According to hybrid HSE06, quasi-harmonic to first order, olivine-type Mn2SiS4 has an orientationally averaged CLTE at room temperature calculated with HSE06 of 11.9 10⁻⁶/K, an average linear CTE (300–1000 K, HSE06) of 12.7 10⁻⁶/K, a Grüneisen γ (300 K, HSE06) of 1.14 and a (∂P/∂T)_V at room temperature (HSE06) of 2.05 MPa/K.